Calculated properties

We ran MACE-MPA-0 (machine-learned potential) on Ge3N4 (I-43d, cubic) and found that its volume of the unit cell is 329.9 Å³ and its number of formula units Z is 4.